First-principles data

PET-OMat-S (machine-learned potential) run on PbB2Te4 in #97 finished: unit cell volume (Z = 2) = 395.5 Å³, volume per atom = 28.25 Å³
r²SCAN run on melilite-type La2Be2GeO7 finished: unit cell volume (Z = 2) = 293.3 Å³, volume per atom = 12.22 Å³
PBEsol run on Si2ZrTiO8 in #35 finished: unit cell volume = 230.7 Å³, number of formula units Z = 2
WC run on CoFe in #67 finished: unit cell volume (8 atoms) = 87.96 Å³, volume per atom = 10.99 Å³
BEEF-vdW run on InGaSTe in P-3m1 finished: unit cell volume = 247.1 Å³, number of formula units Z = 2
PBE+D4 run on LiAuO2 in #15 finished: unit cell volume = 208.6 Å³, number of formula units Z = 4
r2SCAN+rVV10 run on Sb4As3S in #6 finished: unit cell volume (Z = 1) = 202.7 Å³, volume per atom = 25.34 Å³
PBEsol run on YWAs3 in #11 finished: unit cell volume = 293.7 Å³, number of atoms in the cell = 10
PBEsol run on Ni2AuSn in P4/mmm finished: unit cell volume = 56.96 Å³, number of atoms in the cell = 4
r2SCAN+rVV10 run on SnTaF7 in #11 finished: unit cell volume (Z = 2) = 237.2 Å³
PET-MAD-S 1.6 (machine-learned potential) run on ZrTi2Hf2N5 in #160 finished: unit cell volume (hexagonal axes) = 327.2 Å³, number of formula units Z = 3
r2SCAN+SOC run on TiTa2Mo in Immm finished: unit cell volume (Z = 2) = 136.9 Å³
HSEsol run on Nb10Mo in #12 finished: unit cell volume (Z = 2) = 378.5 Å³
PBE run on SrPS3 in #14 finished: unit cell volume = 495.2 Å³, number of formula units Z = 4
r2SCAN+rVV10 run on Ba2AgO2Cl in #187 finished: unit cell volume (6 atoms) = 153.8 Å³, volume per atom = 25.63 Å³
PET-OMat-S (machine-learned potential) run on TiZr2N in Immm finished: unit cell volume = 135.5 Å³, number of formula units Z = 2
PET-MAD-S 1.6 (machine-learned potential) run on ZrPdCuSn in #216 finished: unit cell volume = 274.6 Å³, number of atoms in the cell = 16, volume per atom = 17.16 Å³
PBEsol run on Rb2PdC2 in #164 finished: unit cell volume (Z = 1) = 128.7 Å³
MACE-MPA-0 (machine-learned potential) run on RbBa2TaO5 in #71 finished: unit cell volume = 336.0 Å³, number of atoms in the cell = 18, volume per atom = 18.67 Å³
r²SCAN run on Fe3Ni4 in #71 finished: unit cell volume = 155.4 Å³, number of atoms in the cell = 14
vdW-DF run on La3AuN3 in P4/mmm finished: unit cell volume = 136.1 Å³, number of atoms in the cell = 7, volume per atom = 19.44 Å³
r²SCAN run on WMnPd4 in #123 (remark: not the ground state) finished: unit cell volume = 89.99 Å³, number of formula units Z = 1
AM05 run on KNa3Se2 in P-4m2 finished: unit cell volume = 177.2 Å³, number of formula units Z = 1
LDA run on Mn3Pt in #194 finished: unit cell volume = 89.80 Å³, number of atoms in the cell = 8
PBEsol run on Ru2Ni9As in #123 finished: unit cell volume (Z = 1) = 133.6 Å³
r²SCAN run on BaY4Ca in P4/mmm finished: unit cell volume = 229.8 Å³, number of formula units Z = 1
PBE+D3(BJ) run on InGaAs2 in Pm finished: unit cell volume = 415.0 Å³, number of formula units Z = 4, volume per atom = 25.93 Å³
PET-OMAD-S (machine-learned potential) run on HfTaNbSi6 in #3 finished: unit cell volume (Z = 1) = 133.2 Å³
TM run on CrTaN2 in #8 finished: unit cell volume (8 atoms) = 78.37 Å³
r²SCAN run on W2MoN5 in #20 finished: unit cell volume = 744.3 Å³, number of atoms in the cell = 64
MACE-MPA-0 (machine-learned potential) run on FeIr4Zn2Sn in #123 (remark: doubtful: it relaxed to a cell whose proportions differ from the given one's by over 8%) finished: unit cell volume = 117.9 Å³, number of atoms in the cell = 8, volume per atom = 14.73 Å³
LDA run on BaBeGeO4 in #8 finished: unit cell volume (14 atoms) = 193.8 Å³